Calculated properties

Compound	Space group	Method	Result
gold gallium antimonide (Au2GaSb)	R3m, No. 160	HSE06 hybrid DFT	cell volume (hexagonal axes, 12 atoms) 257.0 Å³
lanthanum indium germanide (La6InGe2)	P-62m, No. 189	PET-OMAD-S (machine-learned potential)	conventional cell volume 265.1 Å³; number of formula units Z 1; volume per atom 29.46 Å³
perovskite potassium tantalate	-	BLYP	unit cell volume 66.76 Å³; number of atoms in the cell 5
As3P	R3m	DFT (PBEsol)	volume of the unit cell (hexagonal axes) 234.7 Å³; number of formula units Z 3
W3Mo intermetallic	Pmm2, No. 25	EAM (force field)	conventional cell volume 132.8 Å³; number of formula units Z 2; volume per atom 16.60 Å³
SnMgAg2Se2Te2	C2, No. 5	PET-OMat-S (machine-learned potential)	conventional cell volume (16 atoms) 499.0 Å³
barium platinum germanide (BaPtGe)	P2_13, No. 198	r2SCAN meta-GGA	unit cell volume (12 atoms) 313.1 Å³; volume per atom 26.09 Å³
Mg5Rh2Pd intermetallic	Pbam, No. 55	r2SCAN meta-GGA	conventional cell volume 260.2 Å³; number of atoms in the cell 16
AgAl4 intermetallic	I4/m, No. 87	DFT-LDA	volume of the conventional unit cell 158.9 Å³; number of atoms in the cell 10
calcium magnesium silicide	Pnma, No. 62	PET-OMAD-S (machine-learned potential)	unit cell volume (12 atoms) 267.1 Å³
sodium lead antimonide (Na2PbSb2)	Ibam, No. 72	PET-OMat-S (machine-learned potential)	volume of the conventional unit cell (20 atoms) 684.1 Å³; volume per atom 34.20 Å³
PdSeS	P2_1, No. 4	vdW-DF3-opt2	unit-cell volume 122.4 Å³; number of atoms in the cell 6; volume per atom 20.40 Å³
SrCuTiS3	Cmcm	r2SCAN meta-GGA	cell volume V (Z = 4) 460.3 Å³
tetracyanoethylene	P2_1/c, No. 14	SevenNet-l3i5+D3(BJ) (machine-learned potential)	conventional cell volume 309.7 Å³; number of atoms in the cell 20
AuPO4	I-4	HSE06 hybrid DFT	conventional cell volume (Z = 2) 152.0 Å³; volume per atom 12.67 Å³
MgRu2O5	P21/c	r2SCAN meta-GGA	unit cell volume 654.7 Å³; number of atoms in the cell 64